{"formula": "La4SbSe3", "sg": "I4/mmm", "xc": "r2SCAN+rVV10", "unit cell volume [Å³]": 477.9, "number of atoms in the cell": 16}
{"formula": "InAl₃P₃N", "sg": "Pmm2, No. 25", "xc": "DFT (r2SCAN)", "unit cell volume [Å³]": 147.2, "number of atoms in the cell": 8}
{"formula": "chalcopyrite lithium aluminum telluride", "xc": "DFT (PBEsol)", "unit cell volume (16 atoms) [Å³]": 472.6, "volume per atom [Å³]": 29.54}
{"formula": "HgMg₂S₃", "sg": "P3m1, No. 156", "xc": "DFT (r2SCAN)", "unit cell volume [Å³]": 142.4, "number of formula units Z": 1}